## monoclinic Rb3La2CeTe6 in C2/m, monoclinic
r2SCAN+rVV10 results
nearest neighbours (Ce–Te): 3.22 Å
nearest neighbours (La–Te): 3.24 Å
nearest neighbours (Rb–Te): 3.65 Å

## rhombohedral Ba3W2O9 (01-12) in R-3c, rhombohedral, terminated by O over BaO, from the bulk band edges
DFT-HSE06 results
surface ionization energy: 7.1 eV